Simulation summary

Within r²SCAN, triclinic AgSiF₆ in P1̄ is found to have an elastic constant (C24) of 12.1 GPa, an elastic constant (C25) of -10.6 GPa, an elastic constant (C26) of -2.7 GPa, an elastic constant (C34) of -12.4 GPa, an elastic constant (C35) of 4.6 GPa and an elastic constant (C36) of 0.4 GPa. monoclinic MoS₃ in C2 was studied in r2SCAN+rVV10, where its volume equals 21 Å³/atom. hexagonal ScGaS₂ in P6₃/mmc was studied in r²SCAN, where its mean Bader basin volume (Sc) equals 10.1 Å³, its mean Bader basin volume (Ga) equals 20.9 Å³ and its mean Bader basin volume (S) equals 26.5 Å³. cubic LiSr₂(CN₂)I₃ in Fd3̄m was studied in HSE, where its theoretical band gap equals 5.3 eV. Within r²SCAN, cubic CsAuSi₂Br₆ in Pa3̄ is found to have a bulk modulus of 8 GPa. Within r2SCAN+U, triclinic FeSc₂VO₆ in P1 is found to have a rms displacement along one axis at 0 K (Fe) of 0.042 Å, a rms displacement along one axis at 0 K (Sc) of 0.042 Å, a rms displacement along one axis at 0 K (V) of 0.038 Å and a rms displacement along one axis at 0 K (O) of 0.054 Å. Within r²SCAN, cubic CoRh₃ in Pm3̄m is found to have a unscreened plasma energy of free electrons of 6.98 eV, a lowest plasmon of 8.78 eV, a plasmonic quality −ε1/ε2 at 633 nm of 0.80, a sunlight absorbed by an opaque piece of 21 %, a daylight through a 10 nm film of 12 % and a mean interband ε2 from 800 to 2500 nm of 75. Within r²SCAN, rhombohedral Sc₂Hf₃Zn₂ in R3m is found to have a unscreened plasma energy of free electrons of 2.13 eV, a least unscreened plasma energy over polarisations of 2.07 eV, a lowest plasmon of 14.83 eV, a sunlight absorbed by an opaque piece of 43 %, a daylight through a 10 nm film of 18 % and a width of hyperbolic range of 0.00 eV. Within GGA-PBEsol, tetragonal CsAuS₂ in P4/mbm is found to have an elastic Debye temperature of 162.9 K. Within HSE06+D3, tetragonal PbBiO₂Br in I4mm is found to have a formation energy of -1.2 eV/atom. Within r²SCAN, trigonal Rb₂IrF₆ in P3̄m1 is found to have a hole mass (in the ab plane) of 12 m_e. monoclinic K₃GdAs₂S₈ in C2/c was studied in r2SCAN+rVV10, where its electron effective mass equals 1.10 m_e.